Simulation summary

compound & symmetry & system & functional & remark & result \\
\hline
monoclinic RuAgCu2 & P2/m & - & optB86b-vdW & - & electronic DOS in a window of about ±0.2 eV centered on the Fermi energy 0.458 states/eV per atom; average electron speed at the Fermi level 4.777 10⁵ m/s \\
trigonal SrMg5Sb4 & P-3m1 & - & DFT-PBEsol & - & atomic volume 27.8 Å^3/atom \\
monoclinic MnPd8Au2 & C2/m & - & DFT (r2SCAN) & - & Mn 3d projected DOS at the Fermi level (states/eV per Mn atom) 0.10; Pd 4d projected DOS at the Fermi level (states/eV per Pd atom) 0.89; Au 5d projected DOS at the Fermi level (states/eV per Au atom) 0.23 \\
triclinic C12H8N2O9P2VZn2 & P-1 & - & r2SCAN+rVV10 & - & energy above the convex hull 142 meV per atom; cohesive energy (E_coh) 5.39 eV/atom; D_calc 2.47 g/cm^3 \\
SnSi2Ge3 & C2221 & - & DFT (r2SCAN) & - & atomic volume 23.5 Å^3/atom \\
tetragonal Ca2Ni4GaSi3 & P-4m2 & - & DFT (r2SCAN) & - & magnitude of the Ga quadrupole coupling constant 14.2 MHz; max. NQR freq. (Ga) 7.09 MHz \\
Fd-3m ScNi2(100) on P3121 GaPO4(10-12), fit 3 & - & - & r2SCAN+rVV10 with HSE06 band edges & this method failed a lab check: a barrier's change between two metals on one substrate & Ec − EF at the interface 1.32 eV; EF − Ev at the interface 5.39 eV \\
Be3WN4 & I-42m & - & DFT (r2SCAN) & - & atomic volume 9.0 Å^3/atom \\
Nb3GaSi & Cmmm & - & DFT (r2SCAN) & - & Ga–Ga nearest-neighbor distance 2.43 Å; Si–Si nearest-neighbor distance 2.43 Å; Nb–Si nearest-neighbor distance 2.56 Å; Nb–Ga nearest-neighbor distance 2.64 Å \\
C4H6Cl2CuN2O2 & Pc & - & r2SCAN+rVV10 & - & calculated Eg^dir 1.84 eV \\
monoclinic TlRbLi2TeSe & Pm & 2 + 2 superlattice & r2SCAN-L & doubtful: it includes the strain energy of another functional's geometry & ΔEf -1.05 eV/atom \\
orthorhombic Cs3TlO2 & Pmmn & - & r2SCAN+rVV10 & - & cesium 5p occupation number per atom 5.9; occupied Cs 5p band center relative to the valence band maximum -8.51 eV; thallium 6s occupation number per atom 1.6; occupied Tl 6s band center relative to the valence band maximum -4.67 eV; thallium 6p occupation number per atom 1.2; occupied Tl 6p band center relative to the valence band maximum -1.45 eV \\
orthorhombic TiAl5 & Cmmm & neutral H interstitial defect, 36-atom cell, Al-rich & TM & doubtful: it includes the strain energy of another functional's geometry & formation enthalpy 0.42 eV \\
hexagonal Na3LiS4 & P-6m2 & - & r2SCAN+rVV10 & - & net magnetic moment μ 0.00 Bohr magnetons per atom \\
amorphous Si45Te55 & - & - & DFT (r2SCAN) & a learned potential made the glass & static relative permittivity 10.998 \\
orthorhombic NdCo2In & Pmma & - & DFT (r2SCAN) & - & ΔEf -0.24 eV/atom \\